Compound & Space group & Functional & Result \\
\hline
ScIrPtGa & Pmmm & DFT (r2SCAN) & Ga 4s PDOS per atom integrated over occupied states 1.2; normalized first moment of the occupied Ga 4s projected density of states about E$_{F}$ -7.68 eV; Ga 4p PDOS per atom integrated over occupied states 2.3; normalized first moment of the occupied Ga 4p projected density of states about E$_{F}$ -4.30 eV \\
Sc5HfPd6 & Immm & DFT (r2SCAN) & Sc 3d PDOS per atom integrated over occupied states 1.7; normalized first moment of the occupied Sc 3d projected density of states about E$_{F}$ -2.46 eV; Hf 5d PDOS per atom integrated over occupied states 2.9; normalized first moment of the occupied Hf 5d projected density of states about E$_{F}$ -2.93 eV; Pd 4d PDOS per atom integrated over occupied states 9.3; normalized first moment of the occupied Pd 4d projected density of states about E$_{F}$ -3.80 eV \\
Y$_{3}$IrGa$_{5}$ & P-62m & DFT (r2SCAN) & Ga 4p PDOS per atom integrated over occupied states 2.3; normalized first moment of the occupied Ga 4p projected density of states about E$_{F}$ -2.68 eV \\
Sc$_{2}$ZnIn & P4/mmm & DFT (r2SCAN) & Sc 3d PDOS per atom integrated over occupied states 2.0; normalized first moment of the occupied Sc 3d projected density of states about E$_{F}$ -1.61 eV; Zn 3d PDOS per atom integrated over occupied states 9.9; normalized first moment of the occupied Zn 3d projected density of states about E$_{F}$ -7.35 eV; In 5s PDOS per atom integrated over occupied states 1.2; normalized first moment of the occupied In 5s projected density of states about E$_{F}$ -6.02 eV \\
La$_{2}$NiPd$_{4}$Ga$_{3}$ & P-4m2 & DFT (r2SCAN) & La 5d PDOS per atom integrated over occupied states 2.0; normalized first moment of the occupied La 5d projected density of states about E$_{F}$ -2.49 eV; La 4f PDOS per atom integrated over occupied states 0.2; normalized first moment of the occupied La 4f projected density of states about E$_{F}$ -1.91 eV; Ni 3d PDOS per atom integrated over occupied states 8.9; normalized first moment of the occupied Ni 3d projected density of states about E$_{F}$ -1.19 eV \\
Ca$_{2}$Pd$_{2}$Ga$_{3}$ & C2/m & DFT (r2SCAN) & Pd 4d PDOS per atom integrated over occupied states 9.4; normalized first moment of the occupied Pd 4d projected density of states about E$_{F}$ -3.58 eV; Ga 4s PDOS per atom integrated over occupied states 1.3; normalized first moment of the occupied Ga 4s projected density of states about E$_{F}$ -6.38 eV; Ga 4p PDOS per atom integrated over occupied states 2.5; normalized first moment of the occupied Ga 4p projected density of states about E$_{F}$ -2.78 eV \\
Ti$_{6}$RhZn & Pm-3 & DFT (r2SCAN) & Ti 3d PDOS per atom integrated over occupied states 3.0; normalized first moment of the occupied Ti 3d projected density of states about E$_{F}$ -1.34 eV; Rh 4d PDOS per atom integrated over occupied states 8.3; normalized first moment of the occupied Rh 4d projected density of states about E$_{F}$ -2.95 eV; Zn 3d PDOS per atom integrated over occupied states 9.9; normalized first moment of the occupied Zn 3d projected density of states about E$_{F}$ -7.12 eV \\
Mn$_{3}$O$_{5}$(OH) & Cm & r²SCAN+U & Mn 3d PDOS per atom integrated over occupied states 4.8; mean energy of the filled manganese 3d states measured from the valence band edge -4.33 eV; O 2p PDOS per atom integrated over occupied states 5.0; mean energy of the filled oxygen 2p states measured from the valence band edge -3.86 eV; H 1s PDOS per atom integrated over occupied states 0.3; mean energy of the filled hydrogen 1s states measured from the valence band edge -7.82 eV \\
double perovskite NaLa$_{2}$TaO$_{6}$ & - & DFT (r2SCAN) & O 2p PDOS per atom integrated over occupied states 4.9; mean energy of the filled oxygen 2p states measured from the valence band edge -1.62 eV \\
HfNb2Pd9 & I4/mmm & DFT (r2SCAN) & Hf 5d PDOS per atom integrated over occupied states 2.8; normalized first moment of the occupied Hf 5d projected density of states about E$_{F}$ -3.03 eV; Nb 4d PDOS per atom integrated over occupied states 4.0; normalized first moment of the occupied Nb 4d projected density of states about E$_{F}$ -3.04 eV; Pd 4d PDOS per atom integrated over occupied states 9.2; normalized first moment of the occupied Pd 4d projected density of states about E$_{F}$ -3.39 eV \\
Sc$_{4}$Ag$_{2}$ZnGa & R-3m & DFT (r2SCAN) & Sc 3d PDOS per atom integrated over occupied states 1.9; normalized first moment of the occupied Sc 3d projected density of states about E$_{F}$ -1.72 eV; Ag 4d PDOS per atom integrated over occupied states 9.7; normalized first moment of the occupied Ag 4d projected density of states about E$_{F}$ -5.38 eV; Zn 3d PDOS per atom integrated over occupied states 9.9; normalized first moment of the occupied Zn 3d projected density of states about E$_{F}$ -7.14 eV \\
Gd$_{2}$Au$_{5}$Al$_{10}$Si$_{2}$ & I4/mmm & DFT (r2SCAN) & Al 3p PDOS per atom integrated over occupied states 2.2; normalized first moment of the occupied Al 3p projected density of states about E$_{F}$ -4.13 eV; Si 3p PDOS per atom integrated over occupied states 3.1; normalized first moment of the occupied Si 3p projected density of states about E$_{F}$ -3.85 eV \\
BiMnO$_{4}$ & I4$_{1}$/a & r²SCAN+U & O 2p PDOS per atom integrated over occupied states 4.9; mean energy of the filled oxygen 2p states measured from the valence band edge -3.39 eV \\
NiVTe & P-3m1 & r²SCAN+rVV10 & Te 5p PDOS per atom integrated over occupied states 4.4; normalized first moment of the occupied Te 5p projected density of states about E$_{F}$ -4.31 eV \\
ordered ScGa$_{0.5}$Al$_{1.5}$ & Pmm2 & DFT (r2SCAN) & Al 3p PDOS per atom integrated over occupied states 2.3; normalized first moment of the occupied Al 3p projected density of states about E$_{F}$ -3.31 eV \\
RbI$_{2}$ & I4/mmm & r²SCAN+rVV10 & Rb 4p PDOS per atom integrated over occupied states 6.0; mean energy of the filled rubidium 4p states measured from the valence band edge -10.14 eV; I 5p PDOS per atom integrated over occupied states 5.4; mean energy of the filled iodine 5p states measured from the valence band edge -1.42 eV \\